Computed values

Ti5CoZn4 (P4/mmm) by HSE06 -> ΔHf -0.12 eV/atom
Y2NiSi (Amm2) by r2SCAN -> mean Bader charge on yttrium atoms 1.57 e, mean Bader charge on nickel atoms -1.49 e, mean Bader charge on silicon atoms -1.65 e